DFT results

| Crystal | Symmetry | System | Functional | Remark | Result | observed |
|---|---|---|---|---|---|---|
| DyPt2Si | Pnma | - | DFT (r2SCAN) | 4f moments left out | net magnetic moment μ 0.0 Bohr magnetons per atom | - |
| orthorhombic InCu5Ca12 | Immm | - | DFT (r2SCAN) | - | unscreened plasma frequency 2.00 eV; root mean square (RMS) electron velocity on the Fermi surface 2.64 ×10⁵ m/s; figure of merit ρ0λ 35.9 ×10⁻¹⁶ Ω m²; minimum plasma frequency 1.81 eV; plasma frequency along the direction where it is highest 2.18 eV; resistivity × MFP along the best axis 31.7 ×10⁻¹⁶ Ω m² | - |
| tetragonal Pd2MgCa | P4/mmm | - | DFT (r2SCAN) | - | L* value 84; a* (CIELAB colour) 1; b* value 11; CIE 1976 a,b chroma 11 | - |
| cubic GaAgMgY | F-43m | - | DFT (r2SCAN) | - | bulk modulus B 71 GPa | - |
| tetragonal SnAl2ZnP4 | I-42m | same cell size and shape as ZnAl2SnAs4 | r2SCAN+SOC | - | computed Eg (direct) 1.550 eV | - |
| orthorhombic cobalt arsenic sulfide (CoAsS) | Pmn2_1 | - | r2SCAN with spin–orbit coupling | The undoped crystal's own electrons and holes change the coefficient by 10 μV/K or more up to 10¹⁹ per cm³ at 300 K, up to 10²⁰ at 600 K and up to 10²⁰ at 900 K, and the second set's often at heavier doping and lower temperature too. Those values hang on the gap, and on giving electrons and holes the same relaxation time. r2SCAN usually makes a gap too narrow. HSE06 gives these bands a gap of 0.78 eV | Seebeck coefficient at zero doping and 300 K with 1/τ(E) ∝ DOS(E) 138 μV/K; Seebeck coefficient at zero doping and 600 K with 1/τ(E) ∝ DOS(E) 105 μV/K; Seebeck coefficient at zero doping and 900 K with 1/τ(E) ∝ DOS(E) 90 μV/K | - |
| haydeeite (Cu3MgO6H6Cl2) | - | - | r2SCAN+rVV10 | - | net magnetic moment μ 0.2 Bohr magnetons per atom | - |
| anti-ReO3 cuprous nitride | - | single point on the r2SCAN geometry | hybrid DFT (HSE06) | - | computed electronic band gap 0.9 eV | optical gap = 1.92 eV (anti-ReO3, UV-vis absorption) |
| rhombohedral NiMgO2 | R-3m | temperature: 300, grain: 20 | r2SCAN+U | - | four-phonon contribution to the total scattering rate of heat-carrying phonons at 300 K (BTE, r2SCAN+U) 5.9 %; thermal-conductivity-weighted median phonon mean free path Λ50 at 300 K (Boltzmann transport, r2SCAN with Hubbard U) 47.2 nm | - |
| tetragonal AlIn4CuTe8 | P-42m | - | DFT-PBEsol | - | lowest q = 0 optical phonon frequency ν_opt (minus sign if imaginary) 33.11 cm^-1 | - |
| Y3NbO7 | P-1 | holes | r2SCAN with spin–orbit coupling | - | maximum PF/τ at 300 K 8.9 ×10¹⁰ W/(m K² s); maximum PF/τ at 600 K 13 ×10¹⁰ W/(m K² s); maximum PF/τ at 900 K 14 ×10¹⁰ W/(m K² s) | - |
| monoclinic MgSc3N | Pm | - | DFT (r2SCAN) | - | formation energy per atom -0.8 eV/atom | - |
| Cm6HfO12 | R-3 | at 300 K | DFT (r2SCAN) | - | force from third-order IFCs as % of that from second-order IFCs at classical thermal displacements 16; four-phonon percentage of the total scattering rate of heat-carrying phonons 4; tunnelling contribution as a percentage of thermal conductivity 7 | - |
| monoclinic IrRu2O7 | P2_1/c | - | r2SCAN+rVV10 | - | formation energy per atom -1.0 eV/atom | - |
| RbKNaBi | P63mc | - | r2SCAN+rVV10 | - | energy above hull (E_hull) 6 meV per atom; cohesive energy 1.87 eV/atom; density ρ 3.64 g cm⁻³; formation energy per atom including spin-orbit coupling -0.504 eV/atom | - |
| Zr5Sb3N | P63/mcm | - | DFT (r2SCAN) | - | cell volume per atom 20 Å³ per atom | - |
| orthorhombic C9H12N4S2 | Fdd2 | - | r2SCAN+rVV10 | - | electron effective mass me* along the c direction 1.6 mₑ; me*[100] 2.4 mₑ; electron effective mass me* along the b direction 40 mₑ | - |
| tetragonal PtCaGe3 | I4mm | - | DFT (r2SCAN) | - | N(EF) including spin-orbit coupling 0.27 per eV per atom | - |
| triclinic MgCu6La4S10 | P-1 | - | r2SCAN shifted to the HSE06 gap | - | computed energy difference ΔE (absorption onset minus band gap) 0.26 eV; E_onset (direct absorption, α = 10/μm) 3.06 eV; α_direct at λ = 589 nm 0.00 per μm; ideal solar cell efficiency for a 0.5 μm thick absorber with direct absorption only 6.8 % | - |
| cubic RhCaBa2O6 | Fm-3m | - | r2SCAN with spin–orbit coupling | - | magnetic anisotropy energy density 0.25 MJ/m³; E_MCA 0.23 meV per magnetic atom | - |
| amorphous HfSiO4 | - | Ce on Hf's site | hybrid DFT (HSE06) | this method missed its lab check; a learned potential made the glass | standard deviation of the vertical +1 → 0 trap level above the valence band edge, taken over sites 0.19 eV; standard deviation of the vertical 0 → -1 trap level above the valence band edge, taken over sites 0.16 eV; standard deviation of the vertical -1 → 0 trap level above the valence band edge, taken over sites 0.21 eV | - |
| tetragonal La2SrSe4 | I-42d | free holes | HSE06 with spin–orbit coupling | - | maximum PF/τ at 300 K 9.3 ×10¹⁰ W/(m K² s); maximum PF/τ at 600 K 25 ×10¹⁰ W/(m K² s); maximum PF/τ at 900 K 36 ×10¹⁰ W/(m K² s) | - |
| cubic Hf4Pd3SrO12 | Im-3 | - | DFT (r2SCAN) | - | elastic stiffness C11 382 GPa; elastic stiffness C12 134 GPa; elastic stiffness C44 86.2 GPa | - |
| cubic Ga3ZnNi3 | Ia-3d | - | DFT (r2SCAN) | - | nickel 3d density of states at the Fermi energy per eV per nickel atom 0.41; zinc 3d density of states at the Fermi energy per eV per zinc atom 0.009; gallium 4s density of states at the Fermi energy per eV per gallium atom 0.034; gallium 4p density of states at the Fermi energy per eV per gallium atom 0.25 | - |